Computed values

| crystal | space group | functional | remark | static dielectric constant | experiment |
|---|---|---|---|---|---|
| Mg$_{3}$O$_{4}$Zn | P4/mmm | PBEsol | - | 12.7 | - |
| tetragonal O$_{3}$PbTi | - | PBEsol | doubtful | 78.3 | static permittivity = 200 (tetragonal perovskite, 298 K) |